First-principles data

At the r2SCAN+rVV10 level, the PbS (110)/cubic CdS (110) interface, fit 2 shows an interfacial work of separation of 0.900 J m⁻², a shortest interfacial contact distance of 2.57 Å and an interfacial dipole of -0.706 eV.

At the r2SCAN+rVV10 level, the AgGaTe2 (103)/hexagonal MoS2 (0001) interface shows an interfacial work of separation of 0.246 J m⁻², a shortest interfacial contact distance of 2.65 Å and an interfacial dipole of 0.162 eV.

At the r2SCAN+rVV10 level, the interface between Al (001) and Al-ended AlB2 (0001) shows an interfacial work of separation of 2.04 J m⁻², a W_adh (upper limit 2 × metal surface energy) of 2.04 J m⁻², a wetting angle θ of 45 degrees and a film–substrate separation of 2.06 Å.

At the r2SCAN+rVV10 level, the CdBr2 (0001) [4H polytype]/trigonal La2O3 (0001) interface shows an interfacial work of separation of 0.333 J m⁻², a shortest interfacial contact distance of 3.44 Å and an interfacial dipole of -0.351 eV.

At the r2SCAN+rVV10 level, the TiO2 (112) [I41/amd]/MgIn2S4 (100) interface shows an interfacial work of separation of 0.88 J m⁻², a shortest interfacial contact distance of 1.97 Å and an interfacial dipole of 0.00 eV.

At the r2SCAN+rVV10 level, the K2MgH4 (001)/monoclinic Al2O3 (100) interface shows an interfacial work of separation of 0.453 J m⁻², a shortest interfacial contact distance of 1.87 Å and an interfacial dipole of -2.53 eV.

At the r2SCAN+rVV10 level, CuPd(110) on TiO2(001) (brookite structure) (remark: this method failed a lab check: a work of adhesion's change between two substrates) shows an interfacial work of separation of 1.20 J m⁻², a W_adh (upper limit 2 × metal surface energy) of 1.20 J m⁻² and a wetting angle θ of 113 degrees.

According to r2SCAN+rVV10, the PtCoO2 (01-12)/Ti2C (110) interface has an interfacial work of separation of 3.67 J m⁻², a shortest interfacial contact distance of 1.88 Å and a work function difference (PtCoO2 minus Ti2C) of 1.46 eV.

According to r2SCAN+rVV10, the Rh2P (100)/HfTe3 (001) interface has an interfacial work of separation of 2.27 J m⁻², a shortest interfacial contact distance of 2.55 Å and a work function difference (Rh2P minus HfTe3) of -0.33 eV.

According to r2SCAN+rVV10, the La2BiO2 (103)/BaAg2 (011) interface has an interfacial work of separation of 0.92 J m⁻², a shortest interfacial contact distance of 2.56 Å and a work function difference (La2BiO2 minus BaAg2) of 1.28 eV.

At the r2SCAN+rVV10 level, the CrN (100)/TlBr (110) interface shows an interfacial work of separation of 0.68 J m⁻² and a shortest interfacial contact distance of 2.69 Å.

According to r2SCAN+rVV10, the cubic TaN (100)/Nb (100) interface has an interfacial work of separation of 3.00 J m⁻², a shortest interfacial contact distance of 2.23 Å and a work function difference (TaN minus Nb) of -0.518 eV.

At the r2SCAN+rVV10 level, P-4m2 InGaAs2(112) [zincblende (110)] on I-42d AgInSe2(110), fit 2 shows an interfacial work of separation of 1.16 J m⁻², a shortest interfacial contact distance of 2.46 Å and an interfacial dipole of -0.26 eV.

According to r2SCAN+rVV10, the ZrSe3 (001)/HfSe3 (001) interface has an interfacial work of separation of 0.347 J m⁻², a shortest interfacial contact distance of 3.83 Å and an interfacial dipole of 0.0114 eV.

According to r2SCAN+rVV10, R3m BaTiO3(11-20) on I4/mmm Bi2O2Se(103) has an interfacial work of separation of 1.18 J m⁻², a shortest interfacial contact distance of 1.85 Å and an interfacial dipole of -0.143 eV.

According to r2SCAN+rVV10, the interface between Ir (111) and NaF (001) (remark: this method failed a lab check: a work of adhesion's change between two substrates) has an interfacial work of separation of 0.43 J m⁻², a W_adh (upper limit 2 × metal surface energy) of 0.43 J m⁻² and a wetting angle θ of 149 degrees.

At the r2SCAN+rVV10 level, the TiPtSn (110)/GaSb (110) interface shows an interfacial work of separation of 2.30 J m⁻², a shortest interfacial contact distance of 2.65 Å and an interfacial dipole of 0.345 eV.

According to r2SCAN+rVV10, the Ni3P (110)/NdHg (110) interface has an interfacial work of separation of 2.54 J m⁻², a shortest interfacial contact distance of 2.61 Å and a work function difference (Ni3P minus NdHg) of 1.47 eV.

According to r2SCAN+rVV10, P-4m2 AlGaAs2(100) [zincblende (110)] on F-43m AlP(110) has an interfacial work of separation of 2.18 J m⁻², a shortest interfacial contact distance of 2.36 Å and an interfacial dipole of -0.06 eV.

At the r2SCAN+rVV10 level, the Ta5Si3 (110)/ZnTe (110) interface (remark: this method failed a lab check: work of separation) shows an interfacial work of separation of 1.99 J m⁻².

At the r2SCAN+rVV10 level, the monoclinic HfZrO4 (001) [ferroelectric hafnia (100)]/RhF3 (01-12) interface shows an interfacial work of separation of 2.39 J m⁻², a shortest interfacial contact distance of 2.00 Å and an interfacial dipole of -0.74 eV.

At the r2SCAN+rVV10 level, the Na2S (110)/SnO2 (100) interface shows an interfacial work of separation of 1.07 J m⁻², a shortest interfacial contact distance of 2.13 Å and an interfacial dipole of -2.85 eV.

At the r2SCAN+rVV10 level, the Ta2Ni (211)/Ta2O5 (110) interface (remark: this method failed a lab check: work of separation) shows an interfacial work of separation of 2.73 J m⁻².

According to r2SCAN+rVV10, the Hf3Al3C5 (0001)/α-W (110) interface, fit 3 has an interfacial work of separation of 3.81 J m⁻², a shortest interfacial contact distance of 2.65 Å and a work function difference (Hf3Al3C5 minus W) of -1.16 eV.